First-principles data

formula & symmetry & method & remark & result \\
\hline
Co9NiIr2 & P-62m & r2SCAN & another spin order may be lower & total magnetic moment 17.82 μB/formula unit \\
Li2ZnSi2Te2Se4 & P1 & r2SCAN & - & magnetic moment 0.00 μB/formula unit \\
Tl4HgTe3 & No. 23 & r²SCAN+rVV10 & - & magnetic moment 0.00 μB/formula unit \\
Mn4Co4SiGe3 & No. 6 & r2SCAN & another spin order may be lower & magnetic moment per formula unit 16.00 μB \\
UPt2In7 & I4/mmm & r2SCAN & - & total spin moment 0.00 μB/formula unit \\
Lu2Mn5Zn12 & No. 166 & PBE & another spin order may be lower & total spin moment 2.3 μB per formula unit \\
TaCoB3 & No. 63 & r2SCAN & - & total magnetic moment per formula unit 0.00 μB \\
BaHgGe2Se6 & P1 & PBE & - & total magnetic moment 0.00 μB per formula unit \\
SrB2O4 (strontium metaborate) & No. 60 & r2SCAN & - & net magnetic moment 0.00 μB per formula unit \\
Pt4Co2Ge3 & Amm2 & optB88-vdW & another spin order may be lower & magnetic moment per formula unit 1.39 μB \\
Fe14ZnGe & No. 65 & r2SCAN & - & magnetic moment 36.52 μB per formula unit \\
Fe3B2 & Immm & r2SCAN & - & total magnetic moment 6.91 μB/formula unit \\
AgCr2BiCl8 & No. 97 & PBEsol & not the ground state & total magnetic moment 8.00 μB per formula unit \\
Sr16Ni15FeO48 & No. 8 & r²SCAN+U & the magnetic order is undecided & magnetic moment 2.00 μB per formula unit \\
ZnVO3 & No. 63 & HISS & - & total spin moment per formula unit 1.0 μB \\
Na2FeO4 (sodium ferrate) & No. 227 & r²SCAN+U & - & total magnetic moment 0.00 μB per formula unit \\